crystal  space group  case  theory  remark  result
Mg2MnPd4Sb  R-3m  -  DFT (r2SCAN)  -  DOS at the Fermi level 0.29 per eV per atom
GeMnO4  Cmmm  -  r2SCAN+U  -  formation energy -1.88 eV/atom
α-FeSi2/Si(001) Schottky junction, with interfacial Er  -  -  DFT (r2SCAN)  -  specific interface energy γ_i 0.60 J m-2
GeO12Se4Si  P-1  -  DFT-PBEsol  -  average high-frequency dielectric constant 3.626; orientationally averaged refractive index in the long-wavelength limit 1.904
ZrPt intermetallic  Pnma  -  DFT (r2SCAN)  -  reflectivity (450 nm) 46 %; reflectivity (550 nm) 51 %; reflectivity (633 nm) 52 %; reflectivity (650 nm) 52 %
sodium scandium aluminum selenide (Na3Sc2AlSe6)  C2/m  -  DFT (r2SCAN)  -  electron effective mass along the a axis 0.45 mₑ; electron effective mass along the b axis 0.46 mₑ; conduction-band effective mass normal to the (001) plane 7.1 mₑ
gadolinium phosphide (GdP)  Fm-3m  -  DFT (r2SCAN)  -  DOS at the Fermi level 0.075 per eV per atom
SrAuIn2Ge  I4mm  +1% uniaxial strain along [110], other dimensions held  PET-OMat-S (machine-learned potential)  -  strain energy E_s 0.668 meV atom⁻¹; uniaxial stress σ (positive in tension) 0.805 GPa
K2Na2SnO4  C2/m  -  r2SCAN+D3(BJ)  -  average volume per atom 15.6 A^3/atom
samarium iridium boride (SmIr3B2)  P6/mmm  (0001) surface, a half layer of SmB2 termination above 3 Ir  DFT (r2SCAN)  -  Δz of surface Sm (positive away from the slab center) 0.02 Å; Δz of surface B (positive away from the slab center) -0.34 Å
Zr4Cr intermetallic  I4/m  -  DFT (r2SCAN)  -  absolute value of the nuclear quadrupole coupling constant of chromium 1.54 MHz; highest zero-field quadrupole resonance frequency of the Cr nuclei 0.859 MHz
LaAg2Sn intermetallic  Fm-3m  -  DFT (r2SCAN)  -  avg. Bader vol. (La) 21.6 Å3; avg. Bader vol. (Ag) 22.4 Å3; avg. Bader vol. (Sn) 27.0 Å3
TlMoO2(PO4)  Fddd  -  DFT (r2SCAN)  -  occupation n_3p per P atom 1.0; centre of gravity of the occupied P 3p states with respect to the top of the valence band -5.20 eV; occupation n_2p per O atom 4.8; centre of gravity of the occupied O 2p states with respect to the top of the valence band -2.68 eV
hafnium tantalum nitride (HfTaN2)  Pbcm  -  DFT (r2SCAN)  -  D_calc 14.53 g/cm³; energy above the convex hull of competing phases 102 meV atom⁻¹; cohesive energy (E_coh) 7.51 eV/atom; DOS at E_F 0.28 per eV per atom
BaPt2SnAs  P21/m  -  DFT (r2SCAN)  -  optical absorption per unit volume of a small spherical particle in water between 400 and 700 nm 25 μm²/μm³; optical absorption per unit volume of a small spherical particle in water between 700 and 1350 nm 5.2 μm²/μm³
LaTl2Sn intermetallic  P4/mmm  -  DFT (r2SCAN)  -  occupation n_5d per La atom 2.3; occupied La 5d band centre relative to E_F -2.36 eV; occupation n_4f per La atom 0.2; occupied La 4f band centre relative to E_F -1.22 eV; occupation n_6s per Tl atom 1.4; occupied Tl 6s band centre relative to E_F -6.26 eV
rubidium scandium oxide (RbScO2)  R-3m  -  r2SCAN + spin-orbit coupling  -  r2SCAN band gap with spin-orbit coupling 3.83 eV
PdTe2(0001) (P-3m1) on a ZnSnAs2(110) (I-42d) substrate  -  -  r2SCAN+rVV10  this method failed a lab check: work of separation  ideal work of separation (W_sep) 0.57 J m-2
Ba2EuB6O12  R-3  -  hybrid DFT (HSE06)  -  computed VBM–CBM gap 2.19 eV
strontium plutonium chloride (SrPuCl4)  C2/c  -  r2SCAN+rVV10  -  net spin moment 1.00 μB/atom
Cs2Na4Co2O5  P42/mnm  -  hybrid DFT (HSE06)  -  computed VBM–CBM gap 3.54 eV
Se4TeTl2  C2/m  -  r2SCAN+rVV10  -  formation energy -0.23 eV/atom
Cs2PbNp3S8  R3m  -  r2SCAN+rVV10 shifted to the HSE06 gap  -  computed onset energy in excess of the band gap E_g 0.14 eV; direct-transition absorption onset at α = 10 × 10⁴ cm⁻¹ 2.77 eV; absorption coefficient at 589 nm from direct transitions 0.00 per μm; ideal PCE at 0.5 μm absorber thickness (direct transitions only) 13.5 %
lanthanum ytterbium selenide (LaYbSe3)  Cmcm  -  hybrid DFT (HSE06)  -  largest unsigned sphere-projected magnetic moment among ytterbium sites 0.95 Bohr magnetons